First-principles data

Compound  Symmetry  System  Method  Remark  Result
La8FeGa2  C2/m, No. 12  -  r2SCAN meta-GGA  -  average on-site plus induced spin moment μs per Fe 1.67 Bohr magnetons
CsLi2ErI6  R-3, No. 148  -  r2SCAN+rVV10  -  conduction-band density-of-states effective mass 5.2 m_0; effective density of states at the conduction band edge at room temperature 3e+20 cm^-3; energy distance from the lowest conduction band to the next 0.01 eV; hole effective mass mh* 1.9 m_0; mdh* 4.5 m_0; effective density of states in the valence band at room temperature 2.4e+20 cm^-3
SrCN2(01-12) [R-3m] with a Pt(110) [Fm-3m] overlayer  -  -  r2SCAN+rVV10  this method failed a lab check: work of separation  ideal work of separation (W_sep) 1.58 J/m^2
La8AsP3Te4  R-3m, No. 166  P(i)^0 defect, 32-site supercell  DFT-LDA  -  near-Fermi-level density of states (DOS, window half-width ≈ 0.4 eV) 0.375 states/eV per atom
Mn2Fe3V(PO4)6  R3  -  HSE06 hybrid DFT  -  largest absolute integrated magnetization in any Mn atomic sphere 4.35 Bohr magnetons; largest absolute integrated magnetization in any Fe atomic sphere 4.06 Bohr magnetons
Sr2Ge(001) [Pnma]/LaBO3(100) [Pnma] heterojunction  -  -  r2SCAN+rVV10 with HSE06 band edges  -  barrier height for holes going from Sr2Ge to LaBO3 4.46 eV; barrier height for electrons going from LaBO3 to Sr2Ge -1.49 eV
Pd3Ag2Au4  P31m, No. 157  -  r2SCAN meta-GGA  -  V/N 16.6 A^3/atom
Cu2MgSiS4  I-42m, No. 121  -  r2SCAN meta-GGA  -  E_form -0.85 eV per atom
BaCo2V2O8  I4_1/acd, No. 142  for T = 300 K  r2SCAN+U  -  κL ∥ a (within one 100 nm grain) 1.7 W m-1 K-1; lattice contribution to the thermal conductivity along b within one grain of size 100 nm 1.7 W m-1 K-1; single-grain lattice thermal conductivity κl (c axis, 100 nm grain) 2.8 W m-1 K-1
NiPt3Ge  Pnma  -  r2SCAN meta-GGA  -  V/N 14.5 A^3/atom
TiNb2S6  C2/m, No. 12  -  r2SCAN+rVV10  -  ρ × λ (worst axis) 97.1 ×10⁻¹⁶ Ω m²
brannerite-type MgV2O6  C2/m, No. 12  H(i) defect  r2SCAN with HSE06 band edges  -  (+1/0) thermodynamic transition level above the valence band edge 2.69 eV; (+1/0) thermodynamic transition level below the conduction band edge 1.47 eV
GaN  -  Be(Ga)-Sc(Ga)  HSE06 hybrid DFT  shallow levels aren't counted  q_max (most positive stable charge) 0 e; lowest stable q -1 e
CeRh2B2C  I4/mmm, No. 139  -  r2SCAN meta-GGA  -  elastic constant C11 297 GPa; elastic constant C12 166 GPa; elastic constant C13 152 GPa; elastic constant C33 325 GPa; elastic constant C44 34.9 GPa; elastic constant C66 142 GPa
ordered Mg0.5Hg0.5Te  P-4m2, No. 115  -  PET-OMat-S+D3(BJ) (machine-learned potential)  without LO-TO splitting  highest-frequency Γ mode without LO–TO splitting 253 cm⁻¹
ordered In0.5Al0.5P0.5Sb0.5  R3m, No. 160  -  DFT (PBEsol)  -  lowest q = 0 optical phonon frequency ν_opt (minus sign if imaginary) 30.29 cm⁻¹
Er2Fe2Si2C(001)  C2/m, No. 12  outermost layer Si, subsurface Fe  r2SCAN meta-GGA  -  outward shift δz of outer Si atoms with respect to mid-slab 0.04 Å
NaBaMoF6  P312, No. 149  -  r2SCAN+U  -  V/N 17.4 A^3/atom
CaMg2Cu  Cmcm  -  r2SCAN meta-GGA  -  modulus of elasticity in shear 21.0 GPa; elastic modulus (E) 53.8 GPa; lateral contraction ratio ν 0.28; ρ 2.76 g/cm^3; bulk modulus 40.4 GPa; elastic anisotropy index Aᵁ 1.2
Ni3Be2Si2  R3m  (11-20) surface, no spin  r2SCAN meta-GGA  -  workfunction 5.01 eV
NaAg3O2  Ibam  -  r2SCAN meta-GGA  -  elastic constant C11 76.5 GPa; elastic constant C12 59.1 GPa; elastic constant C13 51.2 GPa; elastic constant C22 95.9 GPa; elastic constant C23 65.0 GPa; elastic constant C33 118 GPa
Hg2ZnSe3  Cc, No. 9  -  r2SCAN+rVV10  -  elastic constant C44 14.9 GPa; elastic constant C55 14.5 GPa; elastic constant C66 20.0 GPa; elastic constant C15 7.5 GPa; elastic constant C25 -7.2 GPa; elastic constant C35 0.3 GPa
ZrNbSi2As2  P4mm, No. 99  -  DFT (PBEsol)  -  C33 299.8 GPa; C44 87.60 GPa; Hill-averaged Poisson ratio 0.226; longitudinal wave speed cL in a polycrystal 6.600 km s⁻¹; transverse sound velocity vt of the polycrystalline aggregate 3.929 km s⁻¹; Debye temperature ΘD from the average sound velocity 506.5 K
La2Pt4AlSi3  P-4m2, No. 115  -  r2SCAN meta-GGA  -  modulus of elasticity in shear 49.6 GPa; elastic modulus (E) 134 GPa; lateral contraction ratio ν 0.35; ρ 10.5 g/cm^3; bulk modulus 147 GPa; elastic anisotropy index Aᵁ 1.3